DFT results

V2IrB2 (space group Pnnm, no. 58) / r²SCAN / E above hull: 50 meV per atom / energy of cohesion: 6.52 eV/atom / D(EF): 0.50 per eV per atom / bare Sommerfeld coefficient: 5.85 mJ/(mol K²) / crystallographic density Dx: 10.37 g/cm^3 / ΔHf (incl. SOC): -0.755 eV/atom
Pd2Pt7CuSb2 (space group Cmmm, no. 65) / r²SCAN / E above hull: 76 meV per atom / energy of cohesion: 4.93 eV/atom / D(EF): 0.65 per eV per atom / bare Sommerfeld coefficient: 18.4 mJ/(mol K²) / crystallographic density Dx: 16.07 g/cm^3 / ΔHf (incl. SOC): -0.165 eV/atom
Pd5AuGa6 (space group Cmmm) / r²SCAN / E above hull: 115 meV per atom / energy of cohesion: 3.88 eV/atom / D(EF): 0.29 per eV per atom / bare Sommerfeld coefficient: 8.3 mJ/(mol K²) / crystallographic density Dx: 10.64 g/cm^3 / ΔHf (incl. SOC): -0.467 eV/atom
FeRuPd2Ni4B4 (space group Amm2, no. 38) / PBEsol+DMFT / Sommerfeld parameter γ: 38.88 mJ/(mol K²)